Calculated properties

crystal & symmetry & case & theory & remark & result \\
\hline
CaInGe & P3m1, trigonal & - & PET-OMAD-S (machine-learned potential) & - & lowest optical phonon at the zone centre (negative if imaginary) 110.8 cm⁻¹ \\
NaRuO$_{3}$ & Pnma, orthorhombic & - & DFT-r2SCAN & - & largest atomic moment 1.29 μB; magnetisation 0.00 T; lead of parallel spins over the best other order -151 meV per magnetic atom \\
VCo$_{3}$In$_{2}$ & P4/mmm, tetragonal & - & DFT-r2SCAN & - & states at the Fermi level per eV per atom of its element (V 3d) 1.28; states at the Fermi level per eV per atom of its element (Co 3d) 0.49; states at the Fermi level per eV per atom of its element (In 5s) 0.027; states at the Fermi level per eV per atom of its element (In 5p) 0.16 \\
MgTiZn$_{2}$ & P4/mmm, tetragonal & - & DFT-r2SCAN & metallic, and in good metals electrons carry most of the heat & bulk over shear modulus 1.71; longitudinal sound speed 5.46 km/s; transverse sound speed 3.13 km/s; mean sound speed 3.48 km/s; Debye temperature 411 K; minimum lattice thermal conductivity 1.0 W/(m K) \\
ZnPtSbO$_{6}$(10$\bar{1}$2) slab & P$\bar{3}$1c, trigonal & outermost layer 2 O, subsurface 2 O and PtSb & DFT-r2SCAN & - & surface energy 1.01 J/m2 \\
La$_{2}$GaTe & P4/mmm, tetragonal & - & DFT-HSE06 & - & lowest optical phonon at the zone centre (negative if imaginary) 61.77 cm⁻¹ \\
Y$_{3}$Ga$_{2}$Al$_{3}$ & Cmcm, orthorhombic & - & DFT-r2SCAN & - & states at the Fermi level per eV per atom of its element (Y 4d) 0.77; states at the Fermi level per eV per atom of its element (Ga 4s) 0.024; states at the Fermi level per eV per atom of its element (Ga 4p) 0.19; states at the Fermi level per eV per atom of its element (Al 3p) 0.23 \\
Cs$_{3}$Bi$_{2}$Br$_{9}$ perovskite & - & - & r²SCAN+rVV10 & - & mean Bader charge (Cs) 0.87 e; mean Bader charge (Bi) 1.48 e; mean Bader charge (Br) -0.62 e \\
ferroelectric orthorhombic hafnium oxide (100)/aluminum fluoride (01$\bar{1}$2) heterojunction & - & - & r²SCAN+rVV10 with HSE06 band edges & - & valence offset (film less substrate) 3.16 eV; conduction offset (film less substrate) -1.54 eV \\
SrYAgTe3 & Pnma & - & r²SCAN+rVV10 & without LO-TO splitting & top optical phonon 193 cm-1 \\
LaSbO$_{4}$ & I4$_{1}$/a, tetragonal & - & AM05 & - & mean electron mass 0.46 m_e \\
MgReN$_{3}$ & P2$_{1}$, monoclinic & - & DFT-r2SCAN & - & net moment 0.00 μB/atom \\
glassy Zr-Al-Y-O-N (cation ratio Zr:Al:Y = 57:27:16, N/(N+O) = 0.1) & - & - & r²SCAN+rVV10 & a learned potential made the glass & harmonic heat capacity (100 K) 0.182 J/(g K); harmonic heat capacity (150 K) 0.292 J/(g K); harmonic heat capacity (200 K) 0.379 J/(g K); harmonic heat capacity (250 K) 0.445 J/(g K); harmonic heat capacity (300 K) 0.494 J/(g K); harmonic heat capacity (400 K) 0.556 J/(g K) \\
HfS$_{3}$ & P2$_{1}$/m, monoclinic & $\mathrm{P_{S}}$, atomic position 2e: 0.03, 0.25, 0.83 & r²SCAN+rVV10 with HSE06 band edges & - & emission width at 300 K (hole capture at charge -1) 0.30 eV \\
C$_{22}$H$_{16}$N$_{2}$O & P1, triclinic & - & r²SCAN+rVV10 & - & bulk modulus 12 GPa \\
Li$_{3}$CuS$_{8}$ & Pc, monoclinic & - & r²SCAN, from the optical spectrum & - & plasma energy of the free electrons 2.06 eV \\